AlSiCN [P3m1] by time-dependent LDA => energy loss at the strongest EEL peak by time-dependent density functional theory 21.7 eV
GaAlO₃ [R3c] by time-dependent LDA => energy loss at the strongest EEL peak by time-dependent density functional theory 24.4 eV